[rVV10] HfZrVS₆ (space group P312, no. 149): conventional cell volume (Z = 1) = 191.1 Å³
[rev-vdW-DF2] RbTlAu₂I₄ (space group I222, no. 23): conventional cell volume = 632.6 Å³, number of atoms in the cell = 16
[PBEsol] Rb₂PbSe₂O₈ (space group R-3m, no. 166): conventional cell volume (hexagonal axes, 39 atoms) = 631.9 Å³
[PBEsol] cubic SrVO₃: conventional cell volume (5 atoms) = 55.53 Å³, volume per atom = 11.11 Å³
[PBEsol] GaAl7P2As6 (space group Pm): conventional cell volume = 356.0 Å³, number of atoms in the cell = 16
[optB88-vdW] cubic SrHfO₃: conventional cell volume = 69.67 Å³, number of atoms in the cell = 5
[r²SCAN+rVV10] Cs₂NaSbF₆ (space group P4/nmm, no. 129): conventional cell volume = 382.4 Å³, number of atoms in the cell = 20, volume per atom = 19.12 Å³
[r²SCAN] TiTaNbN₃ (space group C2/m, no. 12): conventional cell volume = 247.9 Å³, number of formula units Z = 4
[PBEsol] IrBiSb (space group P2₁/c, no. 14): conventional cell volume = 279.6 Å³, number of atoms in the cell = 12
[PBEsol] TaPbS₂ (space group P6₃/mmc, no. 194): conventional cell volume = 169.8 Å³, number of formula units Z = 2, volume per atom = 21.22 Å³
[r²SCAN] HfTa₇ (space group P4/mmm, no. 123): conventional cell volume (Z = 1) = 148.2 Å³
[r²SCAN+rVV10] AuF4 (space group Fdd2): conventional cell volume (40 atoms) = 533.6 Å³, volume per atom = 13.34 Å³